{"formula": "Zr₃FeRu₂", "sg": "No. 123", "xc": "r²SCAN", "shear modulus μ [GPa]": 78.8, "E [GPa]": 205, "Poisson's coefficient ν": 0.30, "mass per unit volume [g/cc]": 8.67, "hydrostatic bulk modulus [GPa]": 170, "universal anisotropy": 0.57}